DFT results

When amorphous Fe–Co–Nb–Si (44 at.% Fe, 37 at.% Co, 12 at.% Nb and 7 at.% Si) is calculated with r2SCAN meta-GGA (remark: a learned potential made the glass; some cells are partly ordered; this method failed its lab check), the vibrational thermal conductivity at 300 K is 0.86 W/(m K).

We ran r2SCAN meta-GGA on amorphous Co–B–C (70 at.% Co, 23 at.% B and 7 at.% C) (remark: a learned potential made the glass; this method failed its lab check) and found that its vibrational thermal conductivity at 300 K is 0.88 W/(m K).